At the r2SCAN level, monazite-type O4SiTh shows an α_e of 9.11, a Fröhlich coupling constant α for holes of 5.14, an E_b (hole polaron) of 342 meV and an average longitudinal optical (LO) phonon energy of 62 meV.
At the r2SCAN+rVV10 and r2SCAN level, triclinic F10SbTa (space group #2) shows an α_e of 6.00, a Fröhlich coupling constant α for holes of 17.4 and an average longitudinal optical (LO) phonon energy of 40 meV.
According to r2SCAN, tetragonal AlCaO4Y (space group #107) has an α_e of 2.45, an electron-polaron binding energy E_b of 172 meV, a polaron-renormalized electron effective mass of 0.98 m_e, a Fröhlich coupling constant α for holes of 3.82, an E_b (hole polaron) of 282 meV and an average longitudinal optical (LO) phonon energy of 68 meV.
According to r2SCAN, lanarkite-type MoO5Pb2 has an α_e of 4.08, an electron-polaron binding energy E_b of 147 meV, a polaron-renormalized electron effective mass of 3.0 m_e, a Fröhlich coupling constant α for holes of 6.37 and an average longitudinal optical (LO) phonon energy of 34 meV.
At the r2SCAN+rVV10 and r2SCAN level, orthorhombic Se2Th (space group #62) shows an α_e of 1.40, an electron-polaron binding energy E_b of 32 meV, a polaron-renormalized electron effective mass of 0.99 m_e, a Fröhlich coupling constant α for holes of 1.06, an E_b (hole polaron) of 24 meV and a polaron effective mass m_p* (holes) of 0.49 m_e.
According to r2SCAN, cubic Cd3S4Zn (space group #215) has an α_e of 0.554, an electron-polaron binding energy E_b of 21 meV, a polaron-renormalized electron effective mass of 0.18 m_e, a Fröhlich coupling constant α for holes of 1.28, an E_b (hole polaron) of 49 meV and a polaron effective mass m_p* (holes) of 1.3 m_e.